orthorhombic Zr₃Ru₂WSi₃ (Amm2) by r2SCAN (remark: doubtful: it includes the strain energy of another functional's geometry) -> ΔE_mix vs. P6̄2m ZrRuSi and P6̄2m ZrWSi -40.24 meV per atom